Calculated properties

We ran DFT (r2SCAN) on PbMgCd2TeSSe2 (space group #1) and found that its cell volume V (8 atoms) is 240.7 Å³.
When ordered CdSe$_{0.5}$S$_{0.5}$ (space group Pmc2$_{1}$) is calculated with DFT (r2SCAN), the conventional cell volume (8 atoms) is 216.6 Å³ and the volume per atom is 27.08 Å³.
We ran DFT-PBEsol on antipolar orthorhombic zirconium(IV) oxide and found that its volume of the unit cell is 267.4 Å³ and its number of atoms in the cell is 24.
We ran DFT-PBEsol on Pd$_{2}$AlGaTe$_{8}$ (space group P-1) and found that its unit-cell volume is 299.2 Å³ and its number of atoms in the cell is 12.